rev-vdW-DF2 gives As2STe2 in R-3m, no. 166 a CBM effective mass of 0.08 m₀.
LDA predicts that MgMnSe2 in P-4m2, no. 115 (+2% biaxial strain parallel to (001), zero out-of-plane strain) (remark: doubtful) has a CBM effective mass of 2.29 m₀.
r²SCAN+rVV10 gives Na5BiSe4 in Immm, no. 71 a CBM effective mass of 0.33 m₀.
r2SCAN predicts that NaAg(NO2)2 in Fdd2 has a CBM effective mass of 5.80 m₀.